Computed values

compound	symmetry	theory	result
GeF4	I-43m	MACE-MPA-0+D3(BJ) (machine-learned potential)	unit cell volume (Z = 2) 175.0 Å³; volume per atom 17.50 Å³
In2Sb	P63/mmc	MACE-MPA-0 (machine-learned potential)	unit cell volume (6 atoms) 167.2 Å³
C54 TiSi2	Fddd	optB88-vdW	unit cell volume (Z = 8) 344.8 Å³
Zr4Ga3Ge	Pmm2	DFT (r2SCAN)	unit cell volume 152.6 Å³; number of atoms in the cell 8; volume per atom 19.08 Å³
MgCd2TeS2	I-4m2	DFT (r2SCAN)	unit cell volume 328.0 Å³; number of atoms in the cell 12
La4MgO4Te3	R-3m	DFT (r2SCAN)	unit cell volume (hexagonal axes) 836.6 Å³; number of formula units Z 3; volume per atom 23.24 Å³
Yb3SiO5	I4/mcm	DFT (r2SCAN)	unit cell volume 443.2 Å³; number of formula units Z 4; volume per atom 12.31 Å³
AlGa3N4	P1	DFT (r2SCAN)	unit cell volume 89.37 Å³; number of formula units Z 1
BaIr2BAs	I4mm	MS-B86bl	unit cell volume 193.0 Å³; number of formula units Z 2
La5Si	Cmmm	DFT-PBEsol	unit cell volume 353.5 Å³; number of formula units Z 2
Cd4Zn2Se5Te	Cm	BLYP+D3(BJ)	unit cell volume (Z = 2) 666.4 Å³
TiF	Fm-3m	DFT (r2SCAN)	unit cell volume 104.3 Å³; number of formula units Z 4